First-principles data

FePd2Au in #123; OFR2; cell volume per atom 14.7 Å3/atom
Mg3Nb6O11 in #164; r²SCAN; ε_∞ 6.80; lowest optical phonon frequency ω_opt(Γ) 151 1/cm; highest Γ-point phonon frequency including LO–TO splitting 731 1/cm
Ag2InSnTe4 in #121; r2SCAN+rVV10; Bader partial charge averaged over Ag sites 0.13 e; Bader partial charge averaged over In sites 0.80 e; Bader partial charge averaged over Sn sites 0.74 e; Bader partial charge averaged over Te sites -0.45 e
SrFe3O(PO4)3 in #11; r2SCAN+U; electron band mass 4.20 m0
BiCuOSe (bismuth copper oxyselenide) in #129, F_{O} center, at the allowed chemical potentials that minimize its formation energy; r2SCAN with HSE06 band edges; E_f(q = 0, E_F = E_VBM) 1.20 eV; E_f(q = -1, E_F = E_VBM) 2.88 eV
CaTa2O(P4O13)(P2O7) in #12, N_{O} center, on the 8j site with fractional coordinates 0.09, 0.38, 0.97; r2SCAN with HSE06 band edges; N_unpaired (q = +1) 2; N_unpaired (q = 0) 1; N_unpaired (q = -1) 0.00
CaIn2F8 in #12, H_{i} center; r2SCAN with HSE06 band edges; ZPL energy for hole capture by the 0 charge state 5.40 eV; structural relaxation energy after a defect of charge 0 captures a hole 2.12 eV; mean energy of the phonons coupled to hole capture by a centre of charge 0 51 meV; lower limit of the Huang-Rhys parameter for hole capture at q = 0 41.3; classical barrier ΔE_b for non-radiative hole capture in the 0 charge state 1.27 eV; peak emission energy E_em for hole capture at charge 0 (if radiative) 3.28 eV
CsNaIrCl6 in #149; r2SCAN+rVV10; separation of the two highest valence bands in the VBM spin channel 0.01 eV
K2NaLuF6 in #87; GGA-PBEsol; heat of formation -3.30 eV/atom
BaSeSO6 in #146, biaxially strained by +0.8% in the (0001) plane; PET-OMAD-S+D3(BJ) (machine-learned potential) (remark: without LO-TO splitting); highest Γ-point phonon frequency 1224 1/cm
Sr3CaZn in C2/m; r²SCAN; Bader partial charge averaged over Sr sites 0.84 e; Bader partial charge averaged over Ca sites -1.10 e; Bader partial charge averaged over Zn sites -1.41 e
Ag2Al2TeSe3 in C2; r2SCAN and r2SCAN+rVV10; refractive index for light polarized at θ = 76° from z and φ = 0° from x 2.512; n (E ∥ b) 2.565; refractive index for light polarized at θ = 14° from z and φ = 180° from x 2.586
SrPu3Br8 in R-3m; r2SCAN+rVV10; magnetic moment on the plutonium atom 5.52 μ_B
CrRh3, (100) film, about 8 Å thick, with Pt for the outermost Cr; GGA-PBEsol; mean distance to the closest neighbouring atom 2.542 Å; thickness t measured between outermost atomic centres 5.680 Å; nearest-neighbour separation between a substitutional atom and the host film 2.669 Å
PdVF6 in #2; r2SCAN+U; closest V–F contact distance 1.83 Å; closest Pd–F contact distance 2.16 Å
Ni2SiTe4 in #6; r2SCAN+rVV10; cell volume per atom 23.0 Å3/atom